DFT results

Formula	Symmetry	Functional	Remark	Result
CaNiAl	Pnma	DFT-r2SCAN	-	mean Bader basin volume (Ca) 13.7 Å³; mean Bader basin volume (Ni) 26.6 Å³; mean Bader basin volume (Al) 15.4 Å³
NaPO$_{3}$NH$_{3}$	P6$_{3}$	DFT-r2SCAN	signs depend on the cell's orientation	piezoelectric stress coefficient (e14) -0.01 C/m²; piezoelectric stress coefficient (e15) 0.33 C/m²; piezoelectric stress coefficient (e31) 0.28 C/m²; piezoelectric stress coefficient (e33) 0.43 C/m²
Eu3S4	I-43d	DFT-HSE06	-	calculated gap of one spin 3.64 eV
Ba$_{3}$SiO	Pm-3m	r2SCAN+rVV10	-	interband ε2 (0.5 eV) 15; interband ε2 (0.75 eV) 13; interband ε2 (1 eV) 11; interband ε2 (1.25 eV) 10; interband ε2 (1.5 eV) 11; interband ε2 (2 eV) 13